VAlSi30C32 in P-43m, cubic was studied in DFT-r2SCAN, where its electronic permittivity by r2SCAN equals 7.21.